Calculations on Cr3Si-type Nb3Sb with MACE-MPA-0 (machine-learned potential) yield a volume of the unit cell of 150.6 Å³ and a number of atoms in the cell of 8. Calculations on triclinic Pt3STeSe4 [P1, no. 1] with rVV10 yield a volume of the unit cell of 199.2 Å³ and a number of formula units Z of 1. With r²SCAN+D4, we obtain for alpha-lithium iodate a volume of the unit cell (Z = 2) of 130.6 Å³. With r²SCAN+U, we obtain for triclinic Li2MnCrO4 [P-1, no. 2] a volume of the unit cell of 71.52 Å³ and a number of atoms in the cell of 8.